- Os₄SrB₄ (space group P4₂/n): r2SCAN, with independent particles film extinction coefficient at 193 nm 2.00, film RI at 193 nm 1.79, thickness giving an optical density (OD) of 3 at a wavelength of 193 nm 53 nm
- AgSbO₇Se₂ (space group Cmcm): r2SCAN and r2SCAN+rVV10 (remark: has imaginary modes) static dielectric constant ε_0 10.8
- zinc-blende InAs (space group F-43m), interstitial Cl: r2SCAN+rVV10 with HSE06 band edges (+/0) CTL above the VBM 0.42 eV, (+/0) CTL below the CBM 0.00 eV
- MnTaTe4 (space group P2/m): r2SCAN+rVV10 NN Mn–Te separation 2.73 Å, NN Ta–Te separation 2.78 Å
- Cm₂Se₂S (space group Cmcm): r2SCAN+rVV10 closest curium–sulfur separation 2.73 Å, closest curium–selenium separation 2.90 Å
- SnBeSb₂ (space group I-42d): r2SCAN and r2SCAN+rVV10 highest polar LO phonon frequency 495 cm^-1
- CaRbICl₂ (space group P4/mmm): r2SCAN+rVV10 shifted to the HSE06 gap threshold energy for direct absorption of 1 per micrometer 5.77 eV, calculated onset–gap separation (E_onset − E_gap) 0.18 eV, threshold energy for direct absorption of 10 per micrometer 6.13 eV, optical absorption coefficient for vertical transitions at a wavelength of 589 nm 0.00 per μm, photovoltaic efficiency limit of a 0.5 μm film from direct optical transitions 0.0 %
- CuPt₂W (space group Pmmm): DFT-PBEsol wavenumber of the lowest-lying optical phonon at the Brillouin zone centre (negative if imaginary) 97.87 cm^-1
- CaHI, strontium substituting for calcium in a sheet, doped with 12.5% strontium: SCAN calculated widest band gap in the vicinity of the Fermi level 4.345 eV, calculated energy separation between the highest filled and lowest empty states 4.345 eV
- AgSrTeF (space group P4/nmm): r2SCAN's bands fitted to HSE06's (with spin-orbit coupling) band gap used in the calculation (HSE06 with spin-orbit coupling) 1.98 eV
- IrBaSiO₆ (space group P312): DFT-PBEsol (remark: doubtful) wavenumber of the lowest-lying optical phonon at the Brillouin zone centre (negative if imaginary) 85.05 cm^-1
- Bi₂Pd₄Sr₃Sb₂ (space group P-3m1), lead substituting for bismuth, site fraction 1/8: DFT-PBEsol electronic density of states near the Fermi level (within about 0.4 eV) 0.357 states/eV per atom